Computed values

Calculations on NbPt₃ (Pm3̄m, No. 221) with HISS yield a conventional cell volume of 61.55 Å³ and a number of atoms in the cell of 4.
Calculations on OsSe2 (Pa-3) with PET-OMAD-S (machine-learned potential) yield a unit cell volume of 209.0 Å³, a number of formula units Z of 4 and a volume per atom of 17.42 Å³.
Calculations on RhPtAs (F-43m) with vdW-DF3-opt1 yield a conventional cell volume of 194.7 Å³, a number of formula units Z of 4 and a volume per atom of 16.23 Å³.
Calculations on InGa2N2As (Imm2) with PET-OMat-S (machine-learned potential) yield a unit-cell volume of 198.8 Å³ and a number of atoms in the cell of 12.
With PET-OMat-S+D3(BJ) (machine-learned potential), we obtain for GeSbSe3 (R-3) a unit cell volume (hexagonal axes, Z = 6) of 779.2 Å³.
With r²SCAN+SOC, we obtain for LaPdGaN (P4/nmm) a volume of the conventional unit cell of 140.6 Å³ and a number of formula units Z of 2.
Calculations on TlBiMnBr6 (P-31c) with r²SCAN+U+rVV10 yield a unit cell volume of 620.3 Å³ and a number of formula units Z of 2.
With r²SCAN+U, we obtain for CuMoO4-III (P-1) a unit cell volume of 133.9 Å³, a number of atoms in the cell of 12 and a volume per atom of 11.16 Å³.